Simulation summary

crystal  space group  theory  remark  result
MoCrGe2S2  P2/m, #10  PBEsol  not the ground state  cell volume V (6 atoms) 102.5 Å³; volume per atom 17.09 Å³
SrCrGe  P4/nmm, #129  PBEsol  not the ground state  conventional cell volume (6 atoms) 136.5 Å³